| Compound | Symmetry | Functional | Result |
|---|---|---|---|
| TiV2C2 | R-3m | r2SCAN | total spin moment 0.00 μB/formula unit |
| O<sub>6</sub>Ti<sub>2</sub>V | No. 136 | r²SCAN+U+rVV10 | net moment per formula unit 0.00 μB |
| Al<sub>5</sub>GaO<sub>9</sub> | No. 9 | r2SCAN | total spin moment 0.00 μB/formula unit |
| Na<sub>2</sub>O<sub>3</sub>P | No. 12 | r²SCAN+rVV10 | magnetic moment 0.00 μB per formula unit |